DFT results

We ran HSE06+D3 on Nb3TeI7 in P3m1, trigonal and found that its net moment is 0.00 μB/atom.